Cm InGa3N4(010) [wurtzite (11-20)] on I-4 Cu2ZnSnS4(100) / r2SCAN+rVV10 with HSE06 band edges / VBM of InGa3N4 relative to Cu2ZnSnS4 -1.08 eV / CBM of InGa3N4 relative to Cu2ZnSnS4 -0.224 eV
tetragonal ZnSiAs2 (110)/tetragonal AlGaAs2 (100) [zincblende (110)] interface / HSE06 (remark: not checked against measurements) / VBM of ZnSiAs2 relative to AlGaAs2 0.13 eV / CBM of ZnSiAs2 relative to AlGaAs2 0.05 eV
orthorhombic Bi2O2S (021)/monoclinic Zn3Mo2O9 (001) interface / r2SCAN+rVV10 with HSE06 band edges / VBM of Bi2O2S relative to Zn3Mo2O9 1.40 eV / CBM of Bi2O2S relative to Zn3Mo2O9 -1.67 eV
rhombohedral RbLaSe2 (10-14)/tetragonal BaTiO3 (100) interface / r2SCAN+rVV10 with HSE06 band edges / VBM of RbLaSe2 relative to BaTiO3 2.24 eV / CBM of RbLaSe2 relative to BaTiO3 1.82 eV
cubic K2PtCl6 (100)/tetragonal Zr3GeO8 (001) interface / r2SCAN+rVV10 with HSE06 band edges / VBM of K2PtCl6 relative to Zr3GeO8 0.972 eV / CBM of K2PtCl6 relative to Zr3GeO8 -1.82 eV
trigonal CaIr2P2 (0001)/tetragonal MgH2 (110) interface / r2SCAN+rVV10 with HSE06 band edges / VBM of CaIr2P2 relative to MgH2 3.55 eV / CBM of CaIr2P2 relative to MgH2 -0.66 eV
orthorhombic SrCaSn (100)/orthorhombic Ba2ZnSb2 (010) interface / r2SCAN+rVV10 with HSE06 band edges / VBM of SrCaSn relative to Ba2ZnSb2 0.196 eV / CBM of SrCaSn relative to Ba2ZnSb2 0.200 eV
orthorhombic GeSe (100)/enargite Cu3AsS4 (010) interface / r2SCAN+rVV10 with HSE06 band edges / VBM of GeSe relative to Cu3AsS4 0.35 eV / CBM of GeSe relative to Cu3AsS4 0.71 eV